r²SCAN run on AgMnZrS4 [#74] finished: maximum spin moment within an atomic sphere = 3.73 μ_B, average spin splitting within 1 eV below the valence band maximum = 0.061 eV, average spin splitting within 1 eV above the conduction band minimum = 0.11 eV, energy by which the best altermagnetic configuration is favored over the best non-altermagnetic one = 16 meV per magnetic atom
r²SCAN run on CaNi4In [F-43m] finished: Ni atomic magnetic moment μ(Ni) = 0.20 μ_B
r²SCAN run on BaAu2Si2 [#139] finished: ⟨ε_2^inter⟩ (800–2500 nm) = 15
r²SCAN run on MgBeSi2P4 [#82] finished: ordinary refractive index = 2.870, n (E ∥ c) = 2.919